P6₃/mmc RhTe(101̄0) on Pnma SrGd₂O₄(001) by r2SCAN+rVV10 (remark: this method failed a lab check: work of separation) → work of separation (WoS) 0.54 J/m2
P4/mmm TiAlN₂(001) [rock salt (100)] on C2/m BiS₂(101̄) by r2SCAN+rVV10 (remark: this method failed a lab check: work of separation) → work of separation (WoS) 1.78 J/m2
P4/nmm LaSF(001) on C2/m As₂Te₃(100) by r2SCAN+rVV10 → work of separation (WoS) 0.319 J/m2, shortest nearest-neighbour distance across the interface 3.38 angstrom, interfacial dipole energy 0.349 eV
Pnma SrRuO3(010) on Cmcm HfGe2(010) by r2SCAN+rVV10 → work of separation (WoS) 5.24 J/m2, shortest nearest-neighbour distance across the interface 1.99 angstrom, contact potential difference (CPD) 0.776 eV
Fm3̄m K₂SnCl₆(100) on Fm3̄m BaTe(100) by r2SCAN+rVV10 → work of separation (WoS) 0.248 J/m2, shortest nearest-neighbour distance across the interface 3.13 angstrom, interfacial dipole energy -0.424 eV
P2/c ScTaO₄(010) on R3̄c Al₂O₃(011̄2) by r2SCAN+rVV10 → work of separation (WoS) 2.47 J/m2, shortest nearest-neighbour distance across the interface 1.87 angstrom, interfacial dipole energy -0.86 eV
P4₂/mnm RuO₂(110) on I4₁/amd WB(001) by r2SCAN+rVV10 → work of separation (WoS) 2.85 J/m2, shortest nearest-neighbour distance across the interface 1.39 angstrom, contact potential difference (CPD) 0.78 eV
Pm3̄m YPt₃(111) on P3̄m1 SrMg₂As₂(0001) by r2SCAN+rVV10 (remark: this method failed a lab check: work of separation) → work of separation (WoS) 1.75 J/m2
P4₂/nmc ZrO₂(100) on C2/c Lu₂SiO₅(201̄) by r2SCAN+rVV10 → work of separation (WoS) 1.61 J/m2, shortest nearest-neighbour distance across the interface 2.00 angstrom, interfacial dipole energy -0.760 eV
Pm3̄m NdZn(111) on P6₃/mmc Pt₂Si₃(0001) by r2SCAN+rVV10 → work of separation (WoS) 2.97 J/m2, shortest nearest-neighbour distance across the interface 2.40 angstrom, contact potential difference (CPD) -0.69 eV
Pbam Ca₂SnO₄(010) on Pnma LaRhO₃(110) by r2SCAN+rVV10 → work of separation (WoS) 1.80 J/m2, shortest nearest-neighbour distance across the interface 2.01 angstrom, interfacial dipole energy 1.06 eV
Im3̄m Nb(111) on P3̄m1 Pr₂O₂Se(0001) by r2SCAN+rVV10 (remark: this method failed a lab check: work of separation) → work of separation (WoS) 1.93 J/m2